Calculated properties

When N-niobia (C2/m) is calculated with DFT-HSE06, the shortest O–neighbor distance in the first coordination shell is 1.735 Å and the distance from oxygen to the furthest atom in its first coordination sphere is 2.007 Å.